First-principles data

Compound; Space group; Case; Theory; Debye temperature from elastic wave velocities [K]; expt.
SrGaSiH; P3m1; +3.6% biaxial strain in the (0001) plane; PBEsol; 383.0; -
GeSi7; R3m; -; PBEsol; 567.6; -
tetragonal Al2GaN3; I-4m2; -; PBEsol; 776.2; -
hexagonal SiSn; P-6m2; +2.25% biaxial strain in the (0001) plane; PBEsol; 305.6; -
tetragonal B3N2P; I-4m2; -; PBE; 1439; -
AlB2-type B2Mo; -; at 20 GPa; PBEsol; 824.4; B2Mo (phase not stated) at ambient pressure: Debye temperature 534 K (calorimetric, low temperature, acoustic modes only convention, low-temperature heat capacity)
cubic Se3Sn4Te; Pm-3m; -; PBEsol; 234.6; -
wurtzite CdS; P63mc; at 1.5 GPa; PBEsol; 210.0; CdS (hexagonal, P63mc) at ambient pressure: Debye temperature 215 K
orthorhombic HgS; Cmc21; -; PBEsol; 164.7; HgS (phase not stated): Debye temperature 152 K (calorimetric, extrapolated to 0 K)
alpha-Zr; P63/mmc; at 4.5 GPa; PBEsol; 244.3; Zr (hexagonal, P63/mmc) at ambient pressure: Debye temperature 290 K
hexagonal close-packed Re; -; at 4 GPa; PBEsol; 407.1; Re (P63/mmc) at ambient pressure: Debye temperature 429 K
tetragonal GeSi2Sn; P-4m2; -1.5% biaxial strain in the (001) plane; PBEsol; 375.4; -